## Mg7PdPb4 [P-43m]
r2SCAN results
cell volume V (Z = 1): 311.3 Å³

## Y2SnBi [No. 166]
r2SCAN results
cell volume V (hexagonal axes): 369.8 Å³
number of atoms in the cell: 12
volume per atom: 30.82 Å³